r2SCAN predicts that HfTiNb4O8N4(100) (space group Pc) has a surface energy σ of 1.31 J/m^2.